First-principles data

## ZrTi3O8 (P2/m)
DFT (r2SCAN) results
unit cell volume: 132.0 Å³
number of atoms in the cell: 12
volume per atom: 11.00 Å³

## K2AgNbO4 (I-4)
DFT (r2SCAN) results
unit cell volume (Z = 2): 306.7 Å³

## chromium niobate (CrNbO4) (I-4m2)
PET-OMat-S (machine-learned potential) results
unit cell volume (12 atoms): 151.6 Å³
volume per atom: 12.63 Å³

## Sr4PdCuZn2 (P-6m2)
rVV10 results
unit cell volume (8 atoms): 264.8 Å³